Computed values

## Mn2CdHgS3Se in No. 6
HSE06 hybrid DFT results
remark: not the ground state
conventional cell volume: 199.6 Å³
number of formula units Z: 1
volume per atom: 24.95 Å³

## NdCrO3 (neodymium chromite) in No. 221
rigid-ion Morse (force field) results
remark: not the ground state
cell volume (Z = 1): 61.32 Å³

## LaYO2Te in I4mm
SevenNet-0 (machine-learned potential) results
unit cell volume: 211.2 Å³
number of formula units Z: 2

## Nb2V4Sn3C3 in No. 15
r2SCAN meta-GGA results
cell volume: 689.3 Å³
number of formula units Z: 4
volume per atom: 14.36 Å³

## BiTeCl in P63mc
DFT-LDA results
conventional cell volume: 185.0 Å³
number of formula units Z: 2
volume per atom: 30.84 Å³

## ZrPd6Zn in P4/mmm
r2SCAN meta-GGA results
unit cell volume (8 atoms): 122.6 Å³

## C12H12F6N2O4Si in No. 14
r2SCAN+rVV10 results
unit cell volume (Z = 2): 680.1 Å³

## Ir7Ru in No. 187
PET-OMAD-S (machine-learned potential) results
unit cell volume: 111.5 Å³
number of formula units Z: 1

## BeZn3S2Se2 in No. 38
r2SCAN meta-GGA results
cell volume (16 atoms): 315.6 Å³

## full-Heusler VRu2Ga
MS0 results
volume of the conventional unit cell: 212.3 Å³
number of formula units Z: 4

## Li7CoN4 in No. 137
r2SCAN meta-GGA results
unit-cell volume (24 atoms): 211.7 Å³
volume per atom: 8.820 Å³

## Ni2Zn2Ga in No. 12
r2SCAN meta-GGA results
unit cell volume (10 atoms): 122.1 Å³

## GeCl4 (germanium tetrachloride) in No. 121
DFT-LDA results
conventional cell volume: 255.0 Å³
number of atoms in the cell: 10

## BaSrZr2O6 in No. 123
rigid-ion Morse (force field) results
volume of the conventional unit cell: 145.8 Å³
number of formula units Z: 1
volume per atom: 14.58 Å³

## TiMoS2Se2 in P-6m2
GFN1-xTB (tight binding) results
remark: doubtful: it relaxed to a cell whose proportions differ from the given one's by over 8%
unit-cell volume: 111.3 Å³
number of atoms in the cell: 6

## Cu5As2 in No. 72
r2SCAN meta-GGA results
unit cell volume: 375.5 Å³
number of formula units Z: 4

## TlCl in F-43m
GGA-PBEsol results
volume of the unit cell (Z = 4): 346.6 Å³
volume per atom: 43.32 Å³

## Ra2LaTaO6 in No. 146
r2SCANh results
volume of the conventional unit cell (hexagonal axes): 527.7 Å³
number of atoms in the cell: 30
volume per atom: 17.59 Å³

## RbSbSe3 in No. 12
optB86b-vdW results
conventional cell volume (20 atoms): 731.4 Å³

## HgRhF6 in No. 148
r2SCAN meta-GGA results
volume of the unit cell (hexagonal axes, 24 atoms): 335.8 Å³

## BaTeF6 in Fm-3m
GGA-PBEsol results
unit cell volume: 799.1 Å³
number of atoms in the cell: 32
volume per atom: 24.97 Å³

## B3GaP4 in No. 156
GFN1-xTB (tight binding) results
unit cell volume (8 atoms): 115.7 Å³

## Sn3Se4 in No. 36
GGA-PBE results
unit cell volume (Z = 4): 837.5 Å³

## La4Sn3Sb8 in Amm2
r2SCAN+rVV10 results
unit cell volume (Z = 2): 899.4 Å³

## HfSn3O8 in C2/m
DFT-LDA results
cell volume V (24 atoms): 287.9 Å³

## As2Te3O11 in No. 2
r2SCAN+D4 results
unit-cell volume (32 atoms): 469.1 Å³

## YSc5N6 in P-3m1
GGA-PBEsol results
conventional cell volume (Z = 1): 140.3 Å³

## LiGe4Se in No. 164
r2SCAN+rVV10 results
unit-cell volume (Z = 2): 265.8 Å³

## orthorhombic CV2
GGA-PBEsol results
unit cell volume (Z = 4): 128.3 Å³
volume per atom: 10.69 Å³

## Heusler Ni2TiGa in No. 225
RPBE results
volume of the conventional unit cell (Z = 4): 210.2 Å³

## Zr2O in No. 164
PET-OMAD-S (machine-learned potential) results
unit cell volume: 46.67 Å³
number of atoms in the cell: 3
volume per atom: 15.56 Å³

## CdAs2 (cadmium diarsenide) in No. 98
r2SCAN meta-GGA results
cell volume V: 305.1 Å³
number of atoms in the cell: 12
volume per atom: 25.43 Å³